Simulation summary

MnFe2Pt3Ni6 (Pmm2, #25), (100) in-plane biaxial strain of +2.4% by PBEsol -> longest Fe–neighbour distance in the first coordination sphere 2.637 angstrom, lattice strain Δd/d0 of the (100) planes -2.811 %